LaScGa4 (#191) | HSE06 hybrid DFT | volume of the unit cell 122.0 Å³ | number of formula units Z 1 | volume per atom 20.34 Å³